DFT results

L10 AuPd (space group No. 123) was studied in PBE (remark: doubtful: it includes the strain energy of another functional's geometry), where its energy of mixing from Pd and Au in the Fm-3m structure equals -78.72 meV/atom.